DFT results

Cr2V2O2(BO4)(PO4) (C2, No. 5) by DFT-r2SCAN -> ρ_calc 4.14 g/cm3, atomisation energy per atom 5.90 eV/atom
Na2CuSiS2Se2 (Fmm2, No. 42) by DFT-r2SCAN -> ρ_calc 3.164 g/cm3, mean distance to the closest neighbouring atom 2.329 angstrom, length of lattice vector a 7.259 angstrom, b-axis lattice constant 7.790 angstrom, c 13.35 angstrom, mean distance d_avg of the 4 nearest atoms from the Cu site 2.359 angstrom
ordered Hf0.5Ti0.5Te2 (Imma, No. 74) by r²SCAN+D3(BJ) -> ρ_calc 6.951 g/cm3, mean distance to the closest neighbouring atom 2.805 angstrom, length of lattice vector a 7.867 angstrom, b-axis lattice constant 7.996 angstrom, c 11.19 angstrom, d_min(Ti–any atom) 2.791 angstrom
amorphous Ge0.87Si0.13O2 by r²SCAN+rVV10 (remark: a learned potential made the glass) -> density d 3.40 g/cm3
amorphous Zr0.35Te0.65O2 by r²SCAN+rVV10 (remark: a learned potential made the glass) -> density d 5.35 g/cm3
GaMoSbSe5 (R3m, No. 160) by r²SCAN+rVV10 -> ρ_calc 6.32 g/cm3, energy above the lowest-energy combination of other phases 204 meV/atom, atomisation energy per atom 3.55 eV/atom, total DOS at the Fermi energy 0.14 per eV per atom
amorphous Ga0.4Sn0.33In0.27O1.66 by r²SCAN+rVV10 (remark: a learned potential made the glass) -> density d 6.20 g/cm3
amorphous Ta84Te16 oxide by r²SCAN+rVV10 (remark: a learned potential made the glass) -> volumetric mass density 7.201 g/cm3, tensile modulus 88.491 GPa, ⟨CN_cation⟩ 5.337, average bond distance 1.952 angstrom, ΔE_f -2.748 eV/atom
CaBiO3 (P2_1/c, No. 14) by DFT-r2SCAN -> ρ_calc 6.87 g/cm3, energy above the lowest-energy combination of other phases 20 meV/atom, atomisation energy per atom 4.57 eV/atom
Ca5Ti4O13 (Cmc21) by DFT-r2SCAN -> ρ_calc 3.92 g/cm3, energy above the lowest-energy combination of other phases 6 meV/atom, atomisation energy per atom 6.42 eV/atom
Hf3TaN4 (P4/mmm, No. 123) by DFT-r2SCAN -> ρ_calc 14.14 g/cm3, mean distance to the closest neighbouring atom 2.224 angstrom, length of lattice vector a 3.176 angstrom, c 8.993 angstrom, mean distance d_avg of the 6 nearest atoms from the Ta site 2.248 angstrom
amorphous Hf0.57Al0.31Zr0.12O1.845 by r²SCAN+rVV10 (remark: a learned potential made the glass) -> volumetric mass density 7.548 g/cm3, tensile modulus 152.738 GPa, ⟨CN_cation⟩ 5.948, average bond distance 2.041 angstrom, ΔE_f -3.578 eV/atom
Y2AuZn16 (R3m, No. 160) by DFT-r2SCAN -> ρ_calc 7.94 g/cm3, energy above the lowest-energy combination of other phases -4 meV/atom, atomisation energy per atom 2.15 eV/atom, total DOS at the Fermi energy 0.26 per eV per atom
MnZrGeN3 (C2, No. 5) by DFT-r2SCAN -> ρ_calc 5.97 g/cm3, energy above the lowest-energy combination of other phases 84 meV/atom, atomisation energy per atom 5.39 eV/atom, total DOS at the Fermi energy 0.11 per eV per atom
Ge2WO5 (Cc, No. 9) by DFT-r2SCAN -> ρ_calc 5.97 g/cm3, energy above the lowest-energy combination of other phases 90 meV/atom, atomisation energy per atom 5.50 eV/atom
amorphous Bi0.64Ba0.36O1.32 by r²SCAN+rVV10 (remark: a learned potential made the glass) -> density d 7.14 g/cm3